Calculated properties

formula & space group & system & theory & remark & result \\
\hline
GeO$_2$ & Ama2 & - & r2SCAN meta-GGA & signs depend on the cell's orientation & piezoelectric stress coefficient (e15) -0.13 C/m²; piezoelectric stress coefficient (e24) 0.25 C/m²; piezoelectric stress coefficient (e31) -0.05 C/m²; piezoelectric stress coefficient (e32) 0.11 C/m²; piezoelectric stress coefficient (e33) -0.03 C/m² \\
Gd$_2$BaS$_3$ & C2/m & on the lattice of BaGd2Se3 & HISS & - & largest spin moment on one atom 7.166 μB \\